Simulation summary

NiSc2NpO8 in C2/m by r²SCAN+U => effective mass of electrons along the crystallographic b axis 0.58 m_e, m_e* at 14° from the ab-plane normal 1.4 m_e, m_e* at 14° from a 4.9 m_e
In3Ga3As4P2 in P3m1 by PET-MAD-S 1.6 (machine-learned potential) => lowest zone-center optical phonon frequency (negative if imaginary) 33.11 cm^-1, mean κ_lat (T = 300 K) 15.83 W/m-K, in-plane (⊥ c) lattice thermal conductivity at 300 K 17.78 W/m-K, c-axis phonon thermal conductivity κ_ph at T = 300 K 11.94 W/m-K, isotopically pure lattice thermal conductivity κ_pure at 300 K, averaged over x, y and z 15.96 W/m-K
In2SnSe4 in C2/m by r²SCAN+rVV10 (remark: has imaginary modes; may be too low, without LO-TO splitting) => highest phonon frequency ω_max 207 cm^-1
InVO2 in C2/m by HSE06 => computed band gap 0.00 eV
VAg in Pmma by MACE-MPA-0 (machine-learned potential) => lowest zone-center optical phonon frequency (negative if imaginary) -27.19 cm^-1
Fe3Co7 in C2/m by r2SCAN => max. atomic moment 3.01 μ_B, magnetization 2.28 T, absolute DOS spin polarization at E_F 62 %, E(lowest non-FM order) − E(FM) 161 meV per magnetic atom [experimental value: Fe3Co7 (Im-3m): saturation magnetisation 1.933 T (298 K)]
CsF2 in I4/mmm by r2SCAN => closest F–F contact distance 1.96 Å, shortest Cs–F bond length 2.97 Å
CaZr8Mo4Sn3B20 in R-3m by r2SCAN => crystal density 6.54 g/cm^3, energy above the lowest-energy combination of other phases 65 meV/atom, cohesive energy 6.45 eV per atom, DOS(E_F) 0.21 per eV per atom
Bi2O2Se(103)/GeSb2Te4(0001) interface by r²SCAN+rVV10 => interfacial work of separation 0.379 J/m², shortest interatomic distance across the interface 3.17 Å
CdAs2(100)/CsS(101) interface by r²SCAN+rVV10 => interfacial work of separation 0.559 J/m², shortest interatomic distance across the interface 2.52 Å, interface dipole potential 2.26 eV
Ca4SnSe5 in C2/m by r²SCAN and r²SCAN+rVV10 => electronic dielectric constant 6.41, vibrational part of the static dielectric constant 13.5, refractive index n 2.53, n_max − n_min 0.046, reflectance R (hν < E_g) 0.188, electronic polarizability 40.2 Å³ per formula unit
CaAc2InN in P4/mmm by r²SCAN+rVV10 => interband ε_2 at 3 eV 9.8, interband ε_2 at 5 eV 4.8
Mo2FeNi in P4/mmm by r2SCAN => EFG V_zz (Ni) 0.17 ×10²¹ V/m², nickel electric field gradient (EFG) asymmetry parameter 0.00, magnitude of C_Q(Ni) 0.676 MHz, position of the highest-frequency peak in the nickel NQR spectrum 0.338 MHz
Li2GeF6 in P42/mnm by r2SCAN => hole effective mass m_h* in the (001) plane 3.8 m_e, hole effective mass along the c axis 5.1 m_e
MoO2Te in P-1, temp. 300 K by r²SCAN+U => phonon frequency at which cumulative κ_lat reaches 50% of the total 78 cm^-1, phonon frequency at which cumulative κ_lat reaches 90% of the total 211 cm^-1
KBe2(BO3)F2 in R32 by r2SCAN => Frohlich constant for electrons 3.59, polaronic binding energy of a conduction electron 219 meV, polaron effective mass m*_p (electron) 1.3 m_e, Fröhlich coupling constant α for holes 10.1, ⟨ħω_LO⟩ 58 meV
Mg2ZnAs2 in P3m1, temp. 300 K by r2SCAN => median mean free path of heat-carrying phonons 8.6 nm, median group velocity of heat-carrying phonons 2.4 km s⁻¹, median phonon lifetime (heat-carrying modes) 3.9 ps
YMnS3 in Pnma, temp. 300 K by r2SCAN => cutoff frequency for 50% of the phonon heat transport in 100 nm grains 64 cm^-1, cutoff frequency for 90% of the phonon heat transport in 100 nm grains 227 cm^-1
Ba7Ru4O15Cl2 in R-3m by r2SCAN => unscreened Drude plasma energy 1.19 eV, unscreened plasma energy (minimum over polarisation directions) 0.00 eV, first (lowest) plasmon energy 0.68 eV, spectral width of the transmission window above the plasmon 0.55 eV, opaque-surface solar absorptance α_sol 84 %, visible light transmission (VLT) through a 10 nm film 90 %
Ba6Te5S in C2/m, temp. 300 K by r²SCAN+rVV10 => cutoff frequency for 50% of the phonon heat transport in 100 nm grains 44 cm^-1, cutoff frequency for 90% of the phonon heat transport in 100 nm grains 84 cm^-1
LaPtAu in C2/m by r2SCAN => computed band-gap energy (incl. SOC) 0.00 eV
chalcopyrite CuBTe2 by r²SCAN+rVV10 => crystal density 6.40 g/cm^3, energy above the lowest-energy combination of other phases 138 meV/atom, cohesive energy 3.76 eV per atom
CaAg6Ga6 in Immm by r2SCAN => interband ε_2 at 0.5 eV 121, interband ε_2 at 0.75 eV 87, interband ε_2 at 1 eV 69, interband ε_2 at 1.25 eV 42, interband ε_2 at 1.5 eV 29, interband ε_2 at 2 eV 19
Ca2AgBiS4 in Fmm2, La on Ca's site by HSE06 => (+/0) defect level above the top of the valence band 1.31 eV, (+/0) defect level below the bottom of the conduction band 0.00 eV